DFT results

| Crystal | Space group | Functional | Result |
|---|---|---|---|
| KCdI3 | Pnma, orthorhombic | DFT-r2SCAN | cell volume V 772.4 Å³; number of formula units Z 4; volume per atom 38.62 Å³ |
| tetragonal titanium dihydride | - | DFT-PBEsol | cell volume V 41.76 Å³; number of formula units Z 2 |